YBi3Mo2O12 [C2/c]; r²SCAN; hull distance 0.0 meV atom⁻¹; crystal binding energy relative to isolated atoms 5.25 eV per atom; density 7.02 g/cm³; E_form (SOC) -2.034 eV per atom
Li4FeSbO6 [C2], at 300 K; r2SCAN+U; cutoff frequency for 50% of the phonon heat transport in 100 nm grains 76 cm^-1; cutoff frequency for 90% of the phonon heat transport in 100 nm grains 274 cm^-1
Nb0.8Zr0.2O2.4/GaN interface; r2SCAN with hybrid band edges (remark: a learned potential made the glass); hole barrier height 1.085 eV
monoclinic ZrGe2O6 [C2/c, no. 15], O vacancy, site 8f at 0.13 0.49 0.95, in the growth that favours it most; r2SCAN with HSE06 band edges; defect formation energy at mid-gap 0.47 eV
Cd3In3P3Se2S [Cm], at 0.5 GPa; HSE; atomic volume 26.4 Å³/atom
orthorhombic VB4 (vanadium boride) [Immm, no. 71]; HSE; formation energy from the elements -0.33 eV per atom
PtZn2Ga [P63/mmc]; r²SCAN; Pt 5d PDOS at E_F (states/eV/Pt atom) 0.12; Zn 3d PDOS at E_F (states/eV/Zn atom) 0.007; Ga 4s PDOS at E_F (states/eV/Ga atom) 0.048; Ga 4p PDOS at E_F (states/eV/Ga atom) 0.39
rhombohedral CmHCl2 [R3m, no. 160]; r2SCAN+rVV10; in-plane (ab) hole effective mass 1.9 m_0; hole eff. mass (c direction) 2.0 m_0
CuBe2GaS4 [I-42m], at 300 K; r²SCAN; grain-interior phonon thermal conductivity parallel to a at 100 nm grain size 9.8 W/mK; single-grain lattice thermal conductivity κ_l (b axis, 100 nm grain) 9.8 W/mK; grain-interior phonon thermal conductivity parallel to c at 100 nm grain size 5.6 W/mK
HfZr3C [Pm-3m], on the lattice of HfZr3O; r²SCAN; mean density of states in a window of roughly ±0.2 eV centred on E_F 1.038 states/eV per atom
rhombohedral KYO2 (potassium yttrium oxide) [R-3m, no. 166]; r²SCAN; net magnetization 0.00 Bohr magnetons per atom
Ir2CrAl [P4/mmm]; r²SCAN; optical dielectric constant (real part, 633 nm) 4.4; ε_2 at 633 nm 24
L10 NiFe, +6.75% shear strain between [001] and [110]; PBEsol+DMFT; largest persistent d-electron local moment in the paramagnet 2.074 Bohr magnetons; largest instantaneous d-shell moment m_inst 2.497 Bohr magnetons
hexagonal TaNi6Ga intermetallic [P-6m2, no. 187]; HSE; calculated energy band gap 0.00 eV
tetragonal Ba2RhAu3In4 intermetallic [P-4m2, no. 115]; r²SCAN; lightness (L*) 83; CIELAB red-green coordinate a* 0.00; colour coordinate b* 6; C*_ab 6
orthorhombic thallium fluoroberyllate [Pnma, no. 62]; r²SCAN; Be-site V_zz -0.072 ×10²¹ V/m²; Be quadrupolar asymmetry parameter η_Q 1; magnitude of the Be quadrupole coupling constant 0.093 MHz; frequency of the uppermost Be NQR line 0.053 MHz
monoclinic LaCuHgAu intermetallic [C2/m, no. 12], 2 + 2 superlattice; HSE; formation energy from the elements -0.45 eV per atom
Ni3RhPd [P-1]; r²SCAN; Rh magnetic moment 0.88 Bohr magnetons; Pd magnetic moment 0.32 Bohr magnetons
Ti3Pt2Ga3 [P-62m]; r²SCAN; formation energy from the elements -0.73 eV per atom
LaCu4As3 [P4/mmm]; r²SCAN; reflectance at a wavelength of 450 nm 38 %; reflectance at a wavelength of 550 nm 41 %; reflectance at a wavelength of 633 nm 49 %; reflectance at a wavelength of 650 nm 51 %
triclinic Sm3Re2O9 (samarium rhenium oxide) [P-1, no. 2]; r²SCAN; 24 component of the elastic stiffness tensor in Voigt notation 4.5 GPa; 25 component of the elastic stiffness tensor in Voigt notation -3.2 GPa; 26 component of the elastic stiffness tensor in Voigt notation 2.9 GPa; 34 component of the elastic stiffness tensor in Voigt notation 5.5 GPa; 35 component of the elastic stiffness tensor in Voigt notation 9.5 GPa; 36 component of the elastic stiffness tensor in Voigt notation 3.5 GPa
orthorhombic titanium oxybromide [Pmmn, no. 59]; PBE0 (remark: in its own antiferromagnetic order); net magnetization 0.00 Bohr magnetons per atom
beta-gallium(III) oxide, Ca–vacancy defect pair (Ca_Ga–V_Ga); HSE (remark: Ca_Ga–v_Ga(+3) can rearrange into a lower defect; the host may rearrange around Ca_Ga–v_Ga(+3); Ca_Ga–v_Ga can rearrange into a lower defect; another spin is within 0.1 eV); defect magnetic moment μ in the q = +3 state 3 Bohr magnetons
ScGa3 on AlN(10-10); r2SCAN with HSE06 band edges (remark: this method failed its lab check); n-type SBH 2.62 eV; p-type SBH 2.99 eV